Computed values

Within DFT-r2SCAN, Mg$_{5}$ZnIn [No. 123] is found to have a shear modulus of 23.0 GPa, a Young's modulus of 58.6 GPa, a Poisson ratio of 0.27, a density of 3.23 g/cm³, a hydrostatic bulk modulus of 43.1 GPa and a universal anisotropy index of 0.33.
Mg2Cu3Zn [R-3m] was studied in DFT-r2SCAN, where its shear modulus equals 44.4 GPa, its Young's modulus equals 116 GPa, its Poisson ratio equals 0.30, its density equals 5.84 g/cm³, its hydrostatic bulk modulus equals 98.0 GPa and its universal anisotropy index equals 0.27.
Y$_{4}$PdPt$_{5}$ [No. 12] was studied in DFT-r2SCAN, where its shear modulus equals 40.4 GPa, its Young's modulus equals 110 GPa, its Poisson ratio equals 0.36, its density equals 11.7 g/cm³, its hydrostatic bulk modulus equals 125 GPa and its universal anisotropy index equals 0.79.
Within r2SCAN+U, GdMnO4 [I41/amd] is found to have a shear modulus of 47 GPa and a Young's modulus of 125 GPa.
MoFeRhPt [I-4m2] was studied in DFT-r2SCAN, where its shear modulus equals 127 GPa, its Young's modulus equals 326 GPa, its Poisson ratio equals 0.28, its density equals 13.2 g/cm³, its hydrostatic bulk modulus equals 251 GPa and its universal anisotropy index equals 0.98.
BaPtZn$_{3}$ [No. 74] was studied in DFT-r2SCAN, where its shear modulus equals 23.1 GPa, its Young's modulus equals 61.8 GPa, its Poisson ratio equals 0.34, its density equals 7.80 g/cm³, its hydrostatic bulk modulus equals 62.2 GPa and its universal anisotropy index equals 4.9.
Within DFT-r2SCAN, AgTiO(AsO4) [C2/c] is found to have a shear modulus of 44.0 GPa, a Young's modulus of 116 GPa, a Poisson ratio of 0.32, a density of 5.23 g/cm³, a hydrostatic bulk modulus of 103 GPa and a universal anisotropy index of 1.9.
Within DFT-r2SCAN, Sc$_{8}$ZrN$_{6}$ [No. 148] is found to have a shear modulus of 78.0 GPa, a Young's modulus of 196 GPa, a Poisson ratio of 0.26, a density of 4.16 g/cm³, a hydrostatic bulk modulus of 132 GPa and a universal anisotropy index of 1.5.
Sc4SbSe2 [Cmcm] was studied in DFT-r2SCAN, where its shear modulus equals 35.0 GPa, its Young's modulus equals 91.8 GPa, its Poisson ratio equals 0.31, its density equals 4.90 g/cm³, its hydrostatic bulk modulus equals 81.0 GPa and its universal anisotropy index equals 0.65.
LiSc$_{3}$Pt$_{4}$ [No. 229] was studied in r2SCAN+rVV10, where its shear modulus equals 31 GPa and its Young's modulus equals 87 GPa.
HfZr$_{12}$Zn$_{3}$ [No. 123] was studied in DFT-r2SCAN, where its shear modulus equals 45.5 GPa, its Young's modulus equals 118 GPa, its Poisson ratio equals 0.29, its density equals 7.19 g/cm³, its hydrostatic bulk modulus equals 95.4 GPa and its universal anisotropy index equals 0.48.
Within DFT-r2SCAN, SrMg$_{3}$TiN$_{4}$ [No. 8] is found to have a shear modulus of 67.8 GPa, a Young's modulus of 170 GPa, a Poisson ratio of 0.25, a density of 3.64 g/cm³, a hydrostatic bulk modulus of 114 GPa and a universal anisotropy index of 0.16.
ScNi$_{5}$As [No. 123] was studied in DFT-r2SCAN, where its shear modulus equals 67.6 GPa, its Young's modulus equals 178 GPa, its Poisson ratio equals 0.32, its density equals 7.71 g/cm³, its hydrostatic bulk modulus equals 166 GPa and its universal anisotropy index equals 0.17.
CaRhIrGa2 [I-4m2] was studied in DFT-r2SCAN, where its shear modulus equals 44.2 GPa, its Young's modulus equals 117 GPa, its Poisson ratio equals 0.32, its density equals 8.69 g/cm³, its hydrostatic bulk modulus equals 109 GPa and its universal anisotropy index equals 0.28.
Within DFT-r2SCAN, Sr$_{2}$MgAu$_{2}$ [No. 12] is found to have a shear modulus of 13.9 GPa, a Young's modulus of 36.9 GPa, a Poisson ratio of 0.33, a density of 6.98 g/cm³, a hydrostatic bulk modulus of 31.7 GPa and a universal anisotropy index of 3.4.
Sc$_{7}$Pt$_{2}$Te$_{2}$ [No. 44] was studied in r2SCAN+rVV10, where its shear modulus equals 39 GPa and its Young's modulus equals 101 GPa.
La2Mn3IrSi4 [P-4m2] was studied in DFT-r2SCAN, where its shear modulus equals 68.7 GPa, its Young's modulus equals 168 GPa, its Poisson ratio equals 0.23, its density equals 6.82 g/cm³, its hydrostatic bulk modulus equals 102 GPa and its universal anisotropy index equals 0.22.
Within DFT-r2SCAN, V$_{6}$MnCo [No. 123] is found to have a shear modulus of 75.2 GPa, a Young's modulus of 195 GPa, a Poisson ratio of 0.30, a density of 6.97 g/cm³, a hydrostatic bulk modulus of 161 GPa and a universal anisotropy index of 0.72.
Within r2SCAN+rVV10, C$_{9}$H$_{21}$ClF$_{3}$N$_{3}$Si [No. 161] is found to have a shear modulus of 6.9 GPa, a Young's modulus of 17.6 GPa, a Poisson ratio of 0.28, a density of 1.56 g/cm³, a hydrostatic bulk modulus of 13.5 GPa and a universal anisotropy index of 0.79.
CaP$_{4}$ [No. 14] was studied in DFT-r2SCAN, where its shear modulus equals 25.8 GPa, its Young's modulus equals 66.6 GPa, its Poisson ratio equals 0.29, its density equals 2.35 g/cm³, its hydrostatic bulk modulus equals 51.8 GPa and its universal anisotropy index equals 0.58.
Within r2SCAN+U, Ba$_{3}$CdCo$_{2}$O$_{6}$ [No. 62] is found to have a shear modulus of 32 GPa and a Young's modulus of 87 GPa.
Ta$_{2}$N [No. 162] was studied in DFT-r2SCAN, where its shear modulus equals 163 GPa and its Young's modulus equals 415 GPa. Experimentally, Ta2N (P63/mmc) has a Young's modulus of 350 GPa (as-sputtered, less dense than annealed film, on sapphire, nanoindentation).
Within DFT-r2SCAN, Hf$_{2}$Ni$_{2}$Zn [No. 127] is found to have a shear modulus of 53.4 GPa, a Young's modulus of 143 GPa, a Poisson ratio of 0.34, a density of 11.5 g/cm³, a hydrostatic bulk modulus of 151 GPa and a universal anisotropy index of 0.28.
Within DFT-r2SCAN, SrMgNiZn$_{2}$ [No. 44] is found to have a shear modulus of 20.4 GPa, a Young's modulus of 54.0 GPa, a Poisson ratio of 0.33, a density of 4.93 g/cm³, a hydrostatic bulk modulus of 51.1 GPa and a universal anisotropy index of 0.41.